Computed values

[DD-r2SCANH with spin-orbit coupling] Ruddlesden–Popper SnCs₂I₄: theoretical electronic band gap = 1.24 eV
[DFT-PBEsol] TaAlCaSrO₆ in F4̄3m, #216: theoretical electronic band gap = 3.56 eV
[HSE06+D3(BJ)] wurtzite InN in P63mc, at 15 GPa: theoretical electronic band gap = 1.11 eV [measured: InN (P63mc) at ambient pressure: band gap 0.69 eV]
[PBE0] B2NP in P3m1, +1.5% biaxial strain in the (0001) plane: theoretical electronic band gap = 2.18 eV
[HSE06@PBE] zincblende gallium(III) arsenide in F4̄3m, #216, +2.4% strain along the [110] axis, no transverse cell relaxation: theoretical electronic band gap = 0.82 eV [measured: unstrained GaAs (cubic, F-43m): band gap 1.42 eV (direct)]
[PW91] ZnBaOSe in Pm, #6: theoretical electronic band gap = 1.04 eV
[DFT-HSE06] NbTiNdO₆ in P2₁/c, #14 (remark: 4f levels left out): theoretical electronic band gap = 4.38 eV
[rSCAN] Mo₂SSe₂Te in P3m1, #156: theoretical electronic band gap = 0.48 eV
[DFT-r2SCAN] HgBeS₂ in P4̄m2, #115: theoretical electronic band gap = 1.57 eV
[DFT-r2SCAN] MgLi₂Cl₄ in Imma, #74: theoretical electronic band gap = 6.22 eV
[DFT-HSE06] AlMg₂AgS₄ in I4̄, #82: theoretical electronic band gap = 3.46 eV
[DFT-PBE] tantalum disilicide, (001) slab, approx. thickness 9 Å, Hf instead of the outermost Ta: theoretical electronic band gap = 0.00 eV